r2SCAN+rVV10 predicts that C19H16N4O (Cc) has a nearest neighbours (H–N) of 1.01 Å, a nearest neighbours (C–H) of 1.08 Å, a nearest neighbours (C–O) of 1.25 Å, a nearest neighbours (C–N) of 1.30 Å and a nearest neighbours (C–C) of 1.37 Å.